When In7GaSe8 in P63mc is calculated with r²SCAN, the magnetic moment is 0.00 μB/formula unit.
We ran revPBE on AuFeSe2 in R3m, rhombohedral (remark: another spin order may be lower) and found that its magnetic moment is 3.94 μB/formula unit.
When tetranickel nitride in Pm-3m, cubic is calculated with DFT-LDA, the magnetic moment is 1.09 μB/formula unit.
We ran GGA-PBEsol on CoNiZnGe in F-43m, cubic and found that its magnetic moment is 0.68 μB/formula unit.
We ran r2SCAN+rVV10 on CsCo2P2 in I4/mmm and found that its magnetic moment is 0.00 μB/formula unit.
When NaMnF4 in I41md, tetragonal is calculated with r2SCAN+U, the magnetic moment is 4.00 μB/formula unit.
We ran r²SCAN on Sr2NiTeO6 in I4/m, tetragonal and found that its magnetic moment is 0.00 μB/formula unit.
We ran r2SCAN+rVV10 on ZrSnF6 in P2/c, monoclinic and found that its magnetic moment is 0.00 μB/formula unit.
We ran AM05 on RbFeO6Cl in P312, trigonal (remark: another spin order may be lower) and found that its magnetic moment is 2.00 μB/formula unit.
We ran r2SCAN+U on Cs3Li2UBr9 in P-3m1, trigonal and found that its magnetic moment is 2.00 μB/formula unit.
We ran r²SCAN on B19 VPt and found that its magnetic moment is 0.00 μB/formula unit.
When La2Ni2Bi in Cmmm, orthorhombic is calculated with r²SCAN, the magnetic moment is 0.00 μB/formula unit.